| compound | space group | method | result |
|---|---|---|---|
| scheelite-type BaMoO4 | I41/a | PBEsol | cell volume 392.0 Å³; number of formula units Z 4; volume per atom 16.33 Å³ |
| ordered Mg0.5Zn0.5O | P3m1 | rigid-ion Morse (force field) | volume of the unit cell 47.37 Å³; number of atoms in the cell 4 |
| CoPtPd2Si5 | P3m1 | PBEsol | unit cell volume 135.7 Å³; number of atoms in the cell 9 |
| Sr2AgSi | Amm2 | r2SCAN | unit cell volume 241.8 Å³; number of atoms in the cell 8 |
| Zr6Rh5Ir | Immm | r2SCAN | unit cell volume (24 atoms) 425.5 Å³ |
| BaCa3Te4 | P6_3/mmc | r2SCAN+rVV10 | conventional cell volume 551.2 Å³; number of formula units Z 2; volume per atom 34.45 Å³ |
| ScLaNi4 | F-43m | PBEsol | unit cell volume 348.4 Å³; number of atoms in the cell 24 |
| ordered Mg0.25Cd0.25Zn0.5O | Pm | PBEsol | cell volume 103.0 Å³; number of atoms in the cell 8; volume per atom 12.87 Å³ |